DFT (r2SCAN) predicts that Si (space group #12) has an energy above hull of 99 meV/atom, a cohesive energy of 4.57 eV/atom and a density of 2.16 g/cm³. When Si (Fd-3m) is measured, the cohesive energy is 4.64 eV per atom (at 0 K). When Si (cubic, Fd-3m) is measured, the density is 2.33 g/cm³ (298 K).
hybrid DFT (HSE06) gives a (100)-oriented In5P3Sb2 surface (space group #5) (film thickness 9.7 Å) a surface electron affinity of 3.13 eV.
DFT-LDA gives Rb2AuCuSe2 (space group C2/m) a bulk modulus of 24 GPa.
DFT (r2SCAN) gives Ca2AgOsO6 (space group R3) a plasma frequency of 0.52 eV, a rms Fermi velocity of 0.66 ×10⁵ m/s, a resistivity times mean free path of 131 ×10⁻¹⁶ Ω m², a lowest plasma frequency of 0.47 eV, a highest plasma frequency of 0.60 eV and a resistivity times mean free path along best axis of 108 ×10⁻¹⁶ Ω m².
r2SCAN+rVV10 predicts that the Al(100)/OsAs2(101) interface has a shortest distance across of 2.45 Å and an interface dipole of -0.416 eV.
r2SCAN+rVV10 gives TlCdAsBr6 (space group #149) an electrons per atom (filled shells, Tl 6s) of 2.0, a band centre from the valence band top (filled shells, Tl 6s) of -3.52 eV, an electrons per atom (filled shells, Tl 6p) of 0.8, an electrons per atom (filled shells, Cd 4d) of 10, a band centre from the valence band top (filled shells, Cd 4d) of -7.65 eV and an electrons per atom (filled shells, As 4s) of 2.0.
DFT (r2SCAN) gives Ca2GaTaO6 (space group #14) an electrons per atom (filled shells, Ga 4s) of 0.5, a band centre from the valence band top (filled shells, Ga 4s) of -5.80 eV, an electrons per atom (filled shells, Ga 4p) of 0.7, a band centre from the valence band top (filled shells, Ga 4p) of -3.59 eV, an electrons per atom (filled shells, Ta 5d) of 2.4 and a band centre from the valence band top (filled shells, Ta 5d) of -3.26 eV.
DFT (r2SCAN) predicts that CaZn10Ga2 (space group #69) has a volume of 15.8 Å³/atom.
DFT (r2SCAN) predicts that YCd4O(BO3)3 (space group #8) has an electronic permittivity of 3.57, a refractive index of 1.89, a birefringence of 0.075, a reflectance below the gap of 0.095, an electronic polarisability of 23.6 Å³ per formula unit and a highest polar longitudinal frequency of 1351 cm-1.
r2SCAN+rVV10 predicts that CsCeCdSe3 (space group Cmcm) (at 300 K) has a median speed (heat carriers along the worst direction) of 0.83 km/s and a median lifetime (heat carriers along the worst direction) of 12 ps.
r2SCAN+rVV10 gives FeNbS5 (space group #11) (T = 300 K) (remark: metallic, and in good metals electrons carry most of the heat; the lattice part leaves out scattering by electrons, so may be too high) a lattice thermal conductivity of 4.9 W/(m K), an isotopically pure lattice thermal conductivity of 5.0 W/(m K), a lattice thermal conductivity in 100 nm grains of 3.5 W/(m K), a lattice thermal diffusivity of 2.6 mm²/s, an isochoric heat capacity of 1.93 MJ/(m³ K) and a heat capacity weighted anharmonic linewidth percent of frequency of 1.7.
DFT (r2SCAN) gives Fe4Ge (space group I4/m) a formation energy of -0.03 eV/atom.
r2SCAN+U gives Ba2FeRuO6 (space group #225) an energy above hull of 0.0 meV/atom and a density of 6.78 g/cm³.
DFT (r2SCAN) predicts that cubic perovskite CsHgF3 (space group Pm-3m) has a bulk modulus of 60 GPa.
DFT (r2SCAN) predicts that Sc3SnC (space group #221) has a highest mode slope of 8.0 cm-1/GPa, a highest mode Gruneisen parameter of 1.71, a least Gruneisen parameter of modes from 50 cm-1 of 1.01 and a bulk modulus of 107 GPa.
optB88-vdW gives Fe3PtNi2 (space group #65) a density of states within about 0.2 eV of the Fermi level of 0.601 states/eV per atom, a spin polarisation near the Fermi level of -41.51 % and a largest spin moment on one atom of 2.680 μB.